Calculated properties

Valence-band holes in ErZnAsO in P4/nmm, #129 was studied in DFT-HSE06, where its peak relaxation-time-normalized power factor at 300 K equals 40 ×10¹⁰ W/(m K² s), its peak relaxation-time-normalized power factor at 600 K equals 87 ×10¹⁰ W/(m K² s) and its peak relaxation-time-normalized power factor at 900 K equals 120 ×10¹⁰ W/(m K² s). Within HSE06 + SOC, valence-band holes in Rb2Pt(CN)4 in Imma, #74 is found to have a peak relaxation-time-normalized power factor at 300 K of 17 ×10¹⁰ W/(m K² s), a peak relaxation-time-normalized power factor at 600 K of 23 ×10¹⁰ W/(m K² s) and a peak relaxation-time-normalized power factor at 900 K of 26 ×10¹⁰ W/(m K² s). Within r2SCAN + SOC, n-type carriers in BeAl2SiN4 in I-42m, #121 is found to have a peak relaxation-time-normalized power factor at 300 K of 5.7 ×10¹⁰ W/(m K² s), a peak relaxation-time-normalized power factor at 600 K of 19 ×10¹⁰ W/(m K² s) and a peak relaxation-time-normalized power factor at 900 K of 38 ×10¹⁰ W/(m K² s). Within r2SCAN + SOC, valence-band holes in BaSrPdO3 in C2/m, #12 (remark: The undoped crystal's own electrons and holes change the coefficient by 10 μV/K or more up to 10¹⁹ per cm³ at 600 K and up to 10²⁰ at 900 K, and the second set's often at heavier doping and lower temperature too. Those values, of which some even have their sign reversed, hang on the gap, and on giving electrons and holes the same relaxation time. r2SCAN usually makes a gap too narrow. HSE06 gives these bands a gap of 2.01 eV) is found to have a peak relaxation-time-normalized power factor at 300 K of 16 ×10¹⁰ W/(m K² s), a peak relaxation-time-normalized power factor at 600 K of 37 ×10¹⁰ W/(m K² s) and a peak relaxation-time-normalized power factor at 900 K of 50 ×10¹⁰ W/(m K² s). Valence-band holes in ordered Hf0.25Ti0.75O2 in P-1, #2 was studied in r2SCAN + SOC, where its peak relaxation-time-normalized power factor at 300 K equals 16 ×10¹⁰ W/(m K² s), its peak relaxation-time-normalized power factor at 600 K equals 32 ×10¹⁰ W/(m K² s) and its peak relaxation-time-normalized power factor at 900 K equals 40 ×10¹⁰ W/(m K² s). Valence-band holes in Sr5Ge3 in I4/mcm, #140 was studied in HSE06 + SOC, where its peak relaxation-time-normalized power factor at 300 K equals 6.1 ×10¹⁰ W/(m K² s), its peak relaxation-time-normalized power factor at 600 K equals 7.3 ×10¹⁰ W/(m K² s) and its peak relaxation-time-normalized power factor at 900 K equals 7.5 ×10¹⁰ W/(m K² s). Within HSE06 + SOC, holes in CuGa2AsTe2 in I-4m2 is found to have a peak relaxation-time-normalized power factor at 300 K of 5.2 ×10¹⁰ W/(m K² s), a peak relaxation-time-normalized power factor at 600 K of 19 ×10¹⁰ W/(m K² s) and a peak relaxation-time-normalized power factor at 900 K of 40 ×10¹⁰ W/(m K² s). Within HSE06 + SOC, n-type carriers in Bi2TiO5 in Cmc21, #36 is found to have a peak relaxation-time-normalized power factor at 300 K of 3.5 ×10¹⁰ W/(m K² s), a peak relaxation-time-normalized power factor at 600 K of 9.1 ×10¹⁰ W/(m K² s) and a peak relaxation-time-normalized power factor at 900 K of 14 ×10¹⁰ W/(m K² s).